Simulation summary

r²SCAN+U run on Ag2NiF6 (P42/mnm) finished: Fermi-level DOS projected onto Ag 4d orbitals (per eV per Ag atom) = 0.12, Fermi-level DOS projected onto Ni 3d orbitals (per eV per Ni atom) = 0.026, Fermi-level DOS projected onto F 2p orbitals (per eV per F atom) = 0.032
r²SCAN run on Nb2VFe (P4/mmm) finished: Fermi-level DOS projected onto Nb 4d orbitals (per eV per Nb atom) = 0.57, Fermi-level DOS projected onto V 3d orbitals (per eV per V atom) = 1.13, Fermi-level DOS projected onto Fe 3d orbitals (per eV per Fe atom) = 0.80
r²SCAN run on La2Mg6Sn3 (P-62m) finished: Fermi-level DOS projected onto La 5d orbitals (per eV per La atom) = 0.34, Fermi-level DOS projected onto La 4f orbitals (per eV per La atom) = 0.044, Fermi-level DOS projected onto Sn 5s orbitals (per eV per Sn atom) = 0.010, Fermi-level DOS projected onto Sn 5p orbitals (per eV per Sn atom) = 0.099
r²SCAN run on CoNiSi4 (P4/mmm) finished: Fermi-level DOS projected onto Co 3d orbitals (per eV per Co atom) = 0.22, Fermi-level DOS projected onto Ni 3d orbitals (per eV per Ni atom) = 0.11, Fermi-level DOS projected onto Si 3p orbitals (per eV per Si atom) = 0.12
r²SCAN+rVV10 run on Ba2GaSnS5 (Cmc21) finished: Fermi-level DOS projected onto Ba 5d orbitals (per eV per Ba atom) = 0.13, Fermi-level DOS projected onto Ga 4s orbitals (per eV per Ga atom) = 0.026, Fermi-level DOS projected onto Ga 4p orbitals (per eV per Ga atom) = 0.032, Fermi-level DOS projected onto Sn 5s orbitals (per eV per Sn atom) = 0.94, Fermi-level DOS projected onto Sn 5p orbitals (per eV per Sn atom) = 0.10, Fermi-level DOS projected onto S 3p orbitals (per eV per S atom) = 0.27
r²SCAN run on NbPd12In3 (P4/mmm) finished: Fermi-level DOS projected onto Nb 4d orbitals (per eV per Nb atom) = 0.35, Fermi-level DOS projected onto Pd 4d orbitals (per eV per Pd atom) = 0.30, Fermi-level DOS projected onto In 5s orbitals (per eV per In atom) = 0.11, Fermi-level DOS projected onto In 5p orbitals (per eV per In atom) = 0.15
r²SCAN run on Co2Pd5Pt4 (P2/m) finished: Fermi-level DOS projected onto Co 3d orbitals (per eV per Co atom) = 1.13, Fermi-level DOS projected onto Pd 4d orbitals (per eV per Pd atom) = 0.82, Fermi-level DOS projected onto Pt 5d orbitals (per eV per Pt atom) = 0.73
r²SCAN run on Ta2VIr (Fm-3m) finished: Fermi-level DOS projected onto Ta 5d orbitals (per eV per Ta atom) = 0.18, Fermi-level DOS projected onto V 3d orbitals (per eV per V atom) = 0.31, Fermi-level DOS projected onto Ir 5d orbitals (per eV per Ir atom) = 0.18
r²SCAN run on LaRhPtIn2 (P4/nmm) finished: Fermi-level DOS projected onto La 5d orbitals (per eV per La atom) = 0.80, Fermi-level DOS projected onto La 4f orbitals (per eV per La atom) = 0.095, Fermi-level DOS projected onto Rh 4d orbitals (per eV per Rh atom) = 0.30, Fermi-level DOS projected onto Pt 5d orbitals (per eV per Pt atom) = 0.24, Fermi-level DOS projected onto In 5s orbitals (per eV per In atom) = 0.048, Fermi-level DOS projected onto In 5p orbitals (per eV per In atom) = 0.51
r²SCAN run on EuAu3In3 (Pmmn) finished: Fermi-level DOS projected onto Eu 5d orbitals (per eV per Eu atom) = 0.40, Fermi-level DOS projected onto Eu 4f orbitals (per eV per Eu atom) = 0.55, Fermi-level DOS projected onto Au 5d orbitals (per eV per Au atom) = 0.071, Fermi-level DOS projected onto In 5s orbitals (per eV per In atom) = 0.082, Fermi-level DOS projected onto In 5p orbitals (per eV per In atom) = 0.37
r²SCAN run on LaPd2PtSi (P4mm) finished: Fermi-level DOS projected onto La 5d orbitals (per eV per La atom) = 0.60, Fermi-level DOS projected onto La 4f orbitals (per eV per La atom) = 0.088, Fermi-level DOS projected onto Pd 4d orbitals (per eV per Pd atom) = 0.31, Fermi-level DOS projected onto Pt 5d orbitals (per eV per Pt atom) = 0.23, Fermi-level DOS projected onto Si 3p orbitals (per eV per Si atom) = 0.53
r²SCAN run on FrPtTl (C2/m) finished: Fermi-level DOS projected onto Pt 5d orbitals (per eV per Pt atom) = 0.29, Fermi-level DOS projected onto Tl 6s orbitals (per eV per Tl atom) = 0.10, Fermi-level DOS projected onto Tl 6p orbitals (per eV per Tl atom) = 0.72